crystal	symmetry	case	method	remark	result
K3PmSm2O6	C2/m	-	r²SCAN	-	Bader volume averaged over K sites 19.2 Å³; Bader volume averaged over Pm sites 16.5 Å³; Bader volume averaged over Sm sites 16.0 Å³; Bader volume averaged over O sites 16.7 Å³
tetragonal MgCdGe2P4	I-4, No. 82	neutral V_{P} center, P-rich limit	r²SCAN	-	defect formation energy without geometry optimisation 2.62 eV; change in net magnetic moment 1 μ_B
VO(OH)2	C2/c	-	r2SCAN+U+rVV10	the magnetic order is undecided	largest atom-resolved magnetic moment 0.74 μ_B; magnetization 0.23 T; energy change from FM to the most stable non-FM ordering 0.0 meV per magnetic atom
orthorhombic MnFeCoGa	Pmmm, No. 47	-	r²SCAN	-	N_3d(EF) of Mn in states/(eV·Mn atom) 0.46; N_3d(EF) of Fe in states/(eV·Fe atom) 0.76; N_3d(EF) of Co in states/(eV·Co atom) 0.37; N_4s(EF) of Ga in states/(eV·Ga atom) 0.014; N_4p(EF) of Ga in states/(eV·Ga atom) 0.21